Task: estimate the vdW-DF2 result for C6H4N2O4 [P2_1/c, no. 14].
Answer: theoretical band gap 2.19 eV

Q: What does PBEsol give for MgAlInHfO6 [R3, no. 146]?
A: The elastic constant C33 is 261.1 GPa, the elastic constant C44 is 73.45 GPa, the Poisson's ratio (Hill average) is 0.303, the longitudinal speed of sound in a polycrystal is 6.605 km/s, the transverse speed of sound in a polycrystal is 3.514 km/s and the elastic Debye temperature is 525.9 K.

Task: estimate the the RPA on the spins' coupling (on r²SCAN+U's orbitals) result for LiCdFeF6 [P-31c] (remark: too small to rank the orders).
Answer: lead of parallel spins by the RPA 0.0 meV per magnetic atom

Task: estimate the r²SCAN+rVV10 with HSE06 band edges result for MgWO4 (010) with a Cr (110) overlayer.
Answer: electron barrier 0.64 eV

Task: estimate the r²SCAN+rVV10 with HSE06 band edges result for cubic CaO (100)/orthorhombic AlInN2 (010) [wurtzite (10-10)].
Answer: valence offset (film less substrate) -0.73 eV and conduction offset (film less substrate) 2.07 eV

Task: estimate the r²SCAN+rVV10 result for K2CuTaSe4 [Fddd, no. 70].
Answer: theoretical band gap 2.22 eV

Q: What does r2SCAN give for Sc4NiBi2 [I4/mcm, no. 140]?
A: The volume is 23.6 Å³/atom.

Q: What does r²SCAN+U+rVV10 give for PbMn5Cl12 [C2/m, no. 12]?
A: The electrons per atom (filled shells, Pb 6s) is 2.0, the band centre from the valence band top (filled shells, Pb 6s) is -6.00 eV, the electrons per atom (filled shells, Pb 6p) is 1.3, the electrons per atom (filled shells, Mn 3d) is 5.2, the band centre from the valence band top (filled shells, Mn 3d) is -2.83 eV and the electrons per atom (filled shells, Cl 3p) is 5.6.

Q: What does an optimally tuned hybrid with spin-orbit coupling give for KAg2SbS3 [P-1, no. 2] (r2SCAN-optimized structure)?
A: The theoretical band gap is 2.98 eV.

Task: estimate the r²SCAN shifted to the HSE06 gap+SOC result for PaRhSbH [P3m1, no. 156].
Answer: refractive index at long wavelengths 5.53, electronic permittivity 30.6, refractive index at 589 nm 4.18, birefringence at long wavelengths 0.441, birefringence at 589 nm 0.263 and onset of direct absorption at 1 per μm 0.63 eV

Task: estimate the PBEsol result for tantala [Pmmn, no. 59] (at 5 GPa).
Answer: lowest optical phonon at the zone centre (negative if imaginary) -34.17 cm⁻¹

Task: estimate the PBEsol result for Fr3KBr4 [Cmmm, no. 65] (remark: without LO-TO splitting).
Answer: top optical phonon 93 cm-1

Task: estimate the r2SCAN result for La4Au3Sn [Pmm2, no. 25].
Answer: nearest neighbours (Au–Au) 3.06 Å, nearest neighbours (Au–Sn) 3.09 Å and nearest neighbours (La–Au) 3.15 Å

Q: What does r2SCAN give for the 4H-SiC–Y0.6Si0.4O1.24N0.31 interface (remark: a learned potential made the glass)?
A: The insulator density is 4.155 g/cm³ and the insulator's optical permittivity is 3.518.

Q: What does r2SCAN give for Ti6Si2S [P-62m]?
A: The width of hyperbolic range is 0.00 eV and the mean interband ε2 from 800 to 2500 nm is 44.

Task: estimate the r2SCAN result for Ca2Y3Mg2 [Cmmm, no. 65].
Answer: nearest neighbours (Y–Mg) 3.29 Å, nearest neighbours (Ca–Mg) 3.41 Å and nearest neighbours (Y–Y) 3.58 Å

Q: What does rVV10 give for InGa2TeSe2 [P3m1, no. 156] ((0001) in-plane biaxial strain of +2.4%)?
A: The volume is 30.1 Å³/atom.

Task: estimate the r²SCAN+D3(BJ)-ATM result for LiPd2In [Fm-3m, no. 225].
Answer: volume 15.3 Å³/atom

Q: What does MS2 give for MoFe2Al [Fm-3m] (remark: not the ground state)?
A: The theoretical band gap is 0.00 eV.

Q: What does r2SCAN give for ScTiAs [I4/mmm, no. 139]?
A: The energy of formation is -1.11 eV/atom.

Task: estimate the r2SCAN result for a (100) slab of Bi6MgNb3O18 [P1, no. 1] (top layer O, then Bi, from the bulk band edges).
Answer: surface ionization energy 5.81 eV

Task: estimate the r2SCAN result for Ti4Ni2Ga5 [P2/m, no. 10].
Answer: mean Bader basin volume (Ti) 10.8 Å³, mean Bader basin volume (Ni) 14.9 Å³ and mean Bader basin volume (Ga) 17.9 Å³

Task: estimate the r2SCAN result for LaZnSi [I-4m2].
Answer: electrons per atom (filled shells, La 5d) 2.4, band centre from the Fermi level (filled shells, La 5d) -1.99 eV, electrons per atom (filled shells, La 4f) 0.1, band centre from the Fermi level (filled shells, La 4f) -1.65 eV, electrons per atom (filled shells, Zn 3d) 9.9 and band centre from the Fermi level (filled shells, Zn 3d) -7.42 eV

Task: estimate the r²SCAN with HSE06 band edges result for an Al-on-In antisite defect in Cu2InAlSe4 [I-42m, no. 121] (at the chemical potential limit most favorable to the defect).
Answer: formation energy with Fermi level in mid gap 0.12 eV